- Cs2MnO3 (Cmcm): r²SCAN+U mass per unit volume 4.86 g/cm3
- Th3In5 (Cmcm): DFT-PBE mass per unit volume 9.42 g/cm3, formation energy ΔEcp relative to the most competing phases -35 meV/atom, E_coh 4.16 eV atom⁻¹, total density of states (TDOS) at EF 0.56 per eV per atom
- Ca5Sn3H (I4/mcm): r²SCAN+rVV10 mass per unit volume 3.76 g/cm3, formation energy ΔEcp relative to the most competing phases -15 meV/atom, E_coh 3.43 eV atom⁻¹, total density of states (TDOS) at EF 0.65 per eV per atom
- ThTaN3 (Pnma): DFT-PBE mass per unit volume 11.42 g/cm3, E_coh 7.50 eV atom⁻¹
- BaMg2P2 (P-3m1): DFT-PBE mass per unit volume 3.26 g/cm3, formation energy ΔEcp relative to the most competing phases -163 meV/atom, E_coh 3.34 eV atom⁻¹
- LaGdMgHfO6 (P21): DFT (r2SCAN) mass per unit volume 7.74 g/cm3, formation energy ΔEcp relative to the most competing phases 29 meV/atom, E_coh 6.92 eV atom⁻¹
- potassium permanganate (R-3m): DFT (r2SCAN) mass per unit volume 2.45 g/cm3, E_coh 4.06 eV atom⁻¹ [expt.: KMnO4 (Pnma): density = 2.703 g/cm³ (293 K), cohesive energy = 2203.8 kJ/mol (enthalpy of atomisation at 298 K)]
- tetragonal BaTiO3 (P4mm): DFT (r2SCAN) mass per unit volume 5.97 g/cm3, E_coh 6.46 eV atom⁻¹ [expt.: density = 6.02 g/cm³ (tetragonal, calculated from crystal structure)]
- Ba5H2S2I4 (Cmcm): DFT (r2SCAN) mass per unit volume 4.39 g/cm3, formation energy ΔEcp relative to the most competing phases 141 meV/atom, E_coh 3.74 eV atom⁻¹
- SrCu2O3 (Cmmm): DFT (r2SCAN) mass per unit volume 5.51 g/cm3, formation energy ΔEcp relative to the most competing phases 5 meV/atom, E_coh 4.56 eV atom⁻¹
- Sr2Ca5N10 (C2/m): DFT (r2SCAN) mass per unit volume 3.39 g/cm3, formation energy ΔEcp relative to the most competing phases 53 meV/atom, E_coh 4.32 eV atom⁻¹, total density of states (TDOS) at EF 0.30 per eV per atom
- Ra2CrWO6 (P-6m2): r²SCAN+U+rVV10 mass per unit volume 9.23 g/cm3, formation energy ΔEcp relative to the most competing phases 15 meV/atom